Computed values

At the DFT-r2SCAN level, SmN in P63mc shows a bulk modulus of 124 GPa. According to DFT-HSE06, the VGe2(100) surface in I4/mmm (thickness t = 4.9 Å) has a work function of 4.68 eV. At the DFT-r2SCAN level, Y6GeTe2S3 in C2/m shows a colour CIELAB (L*) of 60, a colour CIELAB (a*) of 6, a colour CIELAB (b*) of 0.00 and a colour CIELAB (C*) of 6. According to DFT-r2SCAN, Zr4VZn3 in P4/mmm has a volume of 18.7 Å³ per atom. According to r2SCAN with HSE06 band edges, a H_i center in Cu2HgSiTeS3 in Cm (at the chemical potential limit most favorable to the defect) has a formation energy with Fermi level at valence band top (charge +1) of 0.76 eV and a formation energy with Fermi level at valence band top (charge -1) of 2.39 eV. At the DFT-HSE06 level, Na3EuTi2Nb2O12 in P1 shows a calculated band gap of 3.04 eV. At the DFT (LDA) level, ordered CaCoSn0.5Si0.5 in P4mm (SL with (m, n) = (1, 1)) (remark: doubtful: it includes the strain energy of another functional's geometry) shows a formation energy of -0.49 eV per atom. According to DFT-HSE06, LiF3 in R-3m has a calculated least direct gap of 4.06 eV and a calculated band gap with spin-orbit coupling of 4.02 eV.